First-principles data

crystal; space group; system; functional; remark; γ_surf [J/m2]
NiPdGe(001) slab; P4/nmm, #129; 18.9 Å thick layer; DFT-PBEsol; doubtful: it includes the strain energy of another functional's geometry; 1.27
SmAlO3; Pnma; (112) surface; DFT (r2SCAN); -; 1.63
cubic boron arsenide(110) slab; -; 20.4 Å thick layer; DFT (LDA); doubtful: it includes the strain energy of another functional's geometry; 1.83
NiBa2P(100) slab; Amm2, #38; non-spin-polarized; DFT (r2SCAN); -; 0.43
Ni2CaSi2(103) slab; I4/mmm, #139; non-spin-polarized; DFT (r2SCAN); -; 1.28
Cu12La5Ba2(0001) slab; P6/mmm, #191; -; DFT (r2SCAN); -; 0.24
PdMg2Sr(010) slab; Cmcm, #63; -; r²SCAN+rVV10; -; 0.71
ordered CdSe0.5Te0.5(11-20) slab; P3m1, #156; 11.3 Å thick layer; WC; doubtful: it includes the strain energy of another functional's geometry; 0.23
Cu3In2ScO6(010) slab; C2/m, #12; 14.8 Å thick layer; MACE-MPA-0 (machine-learned potential); -; 0.86
AlRu2Ca2(001) slab; Immm, #71; -; DFT (r2SCAN); -; 0.84
ordered Sc0.6Al0.4N(110) slab; I4/mmm, #139; 6.5 Å thick layer; DFT-PBEsol; -; 1.17
beta-molybdenum diboride(11-20) slab; R-3m, #166; 6.0 Å thick layer; DFT-PBEsol; -; 3.33